First-principles data

At the LDA level, rhombohedral CaSnSe₂ (space group R3̄m, no. 166) shows a cell volume (hexagonal axes) of 309.2 Å³, a number of formula units Z of 3 and a volume per atom of 25.77 Å³.
According to HSE06, trigonal Gd₂Pd₆In (space group P3̄m1, no. 164) has a cell volume (Z = 1) of 172.3 Å³ and a volume per atom of 19.15 Å³.
At the r2SCAN level, Ag3POTe3 (space group Cm) shows a cell volume (Z = 2) of 434.6 Å³.
At the r2SCAN level, Heusler Ni₂FeSi shows a cell volume (Z = 4) of 176.6 Å³.
At the PBEsol level, ulexite (NaCaB₅O₆(OH)₆·5H₂O) shows a cell volume (Z = 2) of 655.2 Å³.
At the PBEsol+U level, LuV2 (space group P6/mmm) shows a cell volume of 51.56 Å³ and a number of formula units Z of 1.
According to BEEF-vdW, orthorhombic Ta₂WTiC₄ (space group Amm2, no. 38) has a cell volume of 179.6 Å³, a number of formula units Z of 2 and a volume per atom of 11.22 Å³.
According to HSE12s, Ru2NiAl3 (space group P-3m1) has a cell volume of 74.95 Å³ and a number of formula units Z of 1.
At the GFN1-xTB (tight binding) level, trigonal WMoSSe₃ (space group P3m1, no. 156) (remark: doubtful: it relaxed to a cell whose proportions differ from the given one's by over 8%) shows a cell volume of 112.4 Å³ and a number of formula units Z of 1.
According to r2SCAN+rVV10, orthorhombic La₃SiSb (space group Pnma, no. 62) has a cell volume of 648.2 Å³ and a number of atoms in the cell of 20.
According to PBE, orthorhombic PtPdSi (space group Amm2, no. 38) has a cell volume of 264.2 Å³ and a number of formula units Z of 6.
At the PBEsol level, tetragonal CeAlSn (space group I4₁md, no. 109) shows a cell volume (Z = 4) of 298.4 Å³.
According to r2SCAN, monoclinic Zn₃Al₂SiO₈ (space group C2/m, no. 12) has a cell volume (Z = 2) of 268.8 Å³ and a volume per atom of 9.600 Å³.
According to r2SCAN, tetragonal Zr₄FeCo₃ (space group I4/mmm, no. 139) has a cell volume (Z = 2) of 263.2 Å³ and a volume per atom of 16.45 Å³.
At the HSE06 level, Mg2TaIn (space group P4/mmm) shows a cell volume (Z = 1) of 77.66 Å³.
At the r2SCAN+rVV10 level, hexagonal CaGaAlAs₂ (space group P6₃mc, no. 186) shows a cell volume of 227.8 Å³ and a number of formula units Z of 2.